Simulation summary

crystal; symmetry; functional; unit cell volume [Å³]; number of formula units Z
Ag5Pd4; I4/mmm; r²SCAN; 290.3; 2